Ga₂I₃ [P2₁/c]; r2SCAN and r2SCAN+rVV10; high-frequency relative permittivity: 5.47; ionic part of the relative permittivity: 17.3; refractive index n: 2.34; birefringence: 0.076; sub-gap reflectivity R: 0.161; electronic contribution to the polarizability: 26.2 Å³ per formula unit
Fr2PoCl4Br2 [I4/mmm], (100) surface, 7.7 Å film; HSE12 (remark: doubtful: it includes the strain energy of another functional's geometry); surface formation energy: 0.07 J m-2